formula  symmetry  theory  result
TiGa  Pnma  PET-MAD-S 1.6 (machine-learned potential)  volume of the unit cell 126.2 Å³; number of atoms in the cell 8
Al₂Ga₂SiO₈  No. 12  r2SCAN  unit cell volume 256.4 Å³; number of formula units Z 2
C₂₄H₁₈N₆  No. 2  r2SCAN+D3(BJ)  conventional cell volume 463.8 Å³; number of formula units Z 1
HgPbTe₂  No. 115  PET-OMat-S (machine-learned potential)  unit cell volume 171.5 Å³; number of atoms in the cell 4
Cs2AgSbCl6 double perovskite  Fm-3m  PET-OMat-S (machine-learned potential)  unit cell volume (40 atoms) 1274 Å³; volume per atom 31.85 Å³
InGa2N3  Cmc21  r2SCANh  volume of the unit cell 300.2 Å³; number of formula units Z 4
CeRhSi  Pnma  r2SCAN  volume of the unit cell (Z = 4) 221.5 Å³
NaLi5Mo2Te3Se4  P312  r2SCAN+rVV10  conventional cell volume 654.6 Å³; number of atoms in the cell 30
hcp Sn  P63/mmc  rev-vdW-DF2  volume of the unit cell 54.63 Å³; number of atoms in the cell 2
nickel nitrate  No. 14  r2SCAN+U  unit-cell volume (18 atoms) 191.2 Å³
Al₈Cu₃Ir  No. 89  OFR2  unit-cell volume (12 atoms) 176.0 Å³
Al(OH)3  P212121  r2SCAN  volume of the unit cell 187.3 Å³; number of atoms in the cell 28; volume per atom 6.690 Å³
Zr8Bi  I4/mmm  r2SCAN  unit-cell volume (Z = 2) 420.4 Å³; volume per atom 23.35 Å³
CsYZnSe₃  No. 63  PBE  unit cell volume 751.0 Å³; number of formula units Z 4
chalcopyrite zinc silicon arsenide  -  PBEsol  cell volume 340.6 Å³; number of formula units Z 4
MgCd₃Te₄  No. 215  HSE06  unit cell volume 279.1 Å³; number of formula units Z 1